DFT results

r²SCAN run on O5 Se1 Y2 (#2) finished: magnetic moment per formula unit = 0.00 μB
GGA-PBEsol run on siderite (FeCO₃) (remark: in its own antiferromagnetic order) finished: magnetic moment per formula unit = 0.00 μB
r²SCAN run on C2 Ca1 Li1 N1 (#1) finished: magnetic moment per formula unit = 0.00 μB
r²SCAN run on RbAgSnBi2 (P3m1) finished: magnetic moment per formula unit = 0.00 μB
rev-vdW-DF2 run on Co4 Fe1 Ga3 (#123) (remark: other calculations of this phase find no net moment) finished: magnetic moment per formula unit = 5.22 μB
r2SCAN+rVV10 run on Mg1 Sb4 Zn3 (#7) finished: magnetic moment per formula unit = 0.00 μB
r2SCAN+rVV10 run on O2 Te1 Th2 (#139) finished: magnetic moment per formula unit = 0.34 μB
DFT-LDA run on Mn3 Rh1 Zr4 (#123) (remark: doubtful: the result may owe much to the strain of another method's geometry; another spin order may be lower) finished: magnetic moment per formula unit = 1.90 μB
r²SCAN run on Ni4Ge3Si (P21/m) finished: magnetic moment per formula unit = 0.00 μB
r²SCAN run on BeCo2O4 (P63mc) finished: magnetic moment per formula unit = 0.00 μB
HSE run on Ge1 O1 Ti3 (#221) (remark: another spin order may be lower) finished: magnetic moment per formula unit = 4.07 μB
revTPSS run on spinel FeCr₂S₄ finished: magnetic moment per formula unit = 2.00 μB
r²SCAN run on H6 La1 Y2 (#139) finished: magnetic moment per formula unit = 0.00 μB
HSEsol run on Au1 P3 Si2 (#44) finished: magnetic moment per formula unit = 0.00 μB
GGA-PBEsol run on Nb1 Sn2 (#70) finished: magnetic moment per formula unit = 0.00 μB
r²SCAN run on MnFe (Pmmn) finished: magnetic moment per formula unit = 0.00 μB
r²SCAN run on Ag1 Ba3 Bi4 O12 (#204) finished: magnetic moment per formula unit = 0.00 μB
GGA-PBE run on Si1 Te2 Zr4 (#140) finished: magnetic moment per formula unit = 0.00 μB
r2SCAN+rVV10 run on Fe1 Li2 N6 Os1 (#148) finished: magnetic moment per formula unit = 0.00 μB
r²SCAN run on B2 Be2 O5 (#121) finished: magnetic moment per formula unit = 0.00 μB
r²SCAN run on GdAu2Li (Fm-3m) (remark: another spin order may be lower) finished: magnetic moment per formula unit = 7.58 μB
r²SCAN run on Br6 Ta1 Te2 (#12) finished: magnetic moment per formula unit = 0.00 μB
r²SCAN run on Ba3 P4 Ru2 (#71) finished: magnetic moment per formula unit = 0.00 μB
r2SCAN+U run on Li2 Mn1 O3 (#157) (remark: the magnetic order is undecided) finished: magnetic moment per formula unit = 3.0 μB